Computed values

Calculations on Ba2AgTeO6 in I4/m with DFT-HSE06 yield a calculated band gap of 1.51 eV. With DFT-r2SCAN, we obtain for HgPt2O6 in Pnnm a formation energy of -0.32 eV/atom. With r2SCAN with HSE06 band edges, we obtain for a germanium vacancy defect (v_Ge) in BaCu2GeS4 in P3121 (growth conditions most conducive to defect formation) a formation energy with Fermi level at valence band top (charge -4) of 9.55 eV. With DFT-HSE06, we obtain for ordered InSe0.5S0.5 in R3m a calculated least direct gap of 1.19 eV, a calculated band gap with spin-orbit coupling of 0.50 eV and a calculated least direct gap with spin-orbit coupling of 1.17 eV. Calculations on Pb3Zn2SeTe4 in R3m with DFT-HSE06 yield a calculated smallest direct gap of 1.465 eV and a hole mass (harmonic mean over directions) of 0.432 m_e. Calculations on conduction-band electrons in RbScS2 in R-3m with r2SCAN with spin–orbit coupling yield a Seebeck coefficient at 600 K (doping 1e+18 per cm³) of -663 μV/K, a Seebeck coefficient at 600 K (doping 1e+19 per cm³) of -465 μV/K, a Seebeck coefficient at 600 K (doping 1e+20 per cm³) of -271 μV/K and a Seebeck coefficient at 600 K (doping 1e+21 per cm³) of -108 μV/K. With DFT (LDA), we obtain for a substitutional indium impurity at the zinc site (In_Zn) (next to 3 Se and 1 Te) in Zn3Se2Te in C222 (1 out of 12) (remark: doubtful: it includes the strain energy of another functional's geometry) a substitution energy of 1.25 eV. With r2SCAN+rVV10, we obtain for amorphous Si35In12Te53 (remark: a learned potential made the glass; this method failed its lab check; its conductivities tend to be low) a Allen-Feldman thermal conductivity at 300 K of 0.124 W/(m K) and a thermal diffusivity at 300 K of 0.108 mm²/s. Calculations on CuBC4N4 in P-43m with DFT-r2SCAN yield an electron effective mass of 4.10 m_e. With DFT-r2SCAN, we obtain for AgRhSe2 in C2/m an energy above hull of 37 meV/atom, a cohesive energy of 3.69 eV/atom and a density of 7.37 g/cm³. With DFT-HSE06, we obtain for a neutral He interstitial in CuSeO4 in C2/c (36-atom cell) a calculated widest gap near the Fermi level of 3.887 eV, a calculated gap between filled and empty levels of 3.887 eV, a net spin moment of the cell of 6 μB and a largest spin moment on one atom of 0.771 μB. Calculations on W2RuNi2Si4 in P3m1 with DFT-PBEsol (remark: without LO-TO splitting) yield a highest zone-center phonon of 355 cm-1. With r2SCAN+U, we obtain for BiMoF6 in R-3 a hole mass (in the ab plane) of 4.2 m_e and a hole mass (along c) of 2.6 m_e. With r2SCAN+rVV10 with HSE06 band edges, we obtain for an interstitial hydrogen atom (H_i) in CaAgBi in P63mc a transition level above valence band (0/-1) of 0.00 eV and a transition level below conduction band (0/-1) of 0.12 eV. Calculations on CaPd4Ga6 in P-6m2 with DFT-PBEsol yield an elastic constant C33 of 136.9 GPa, an elastic constant C44 of 37.48 GPa and a Poisson's ratio (Hill average) of 0.399. Calculations on Ca3Co4Ga4 in I-43m with DFT-r2SCAN yield an elastic constant (C11) of 131 GPa, an elastic constant (C12) of 46.5 GPa and an elastic constant (C44) of 39.3 GPa.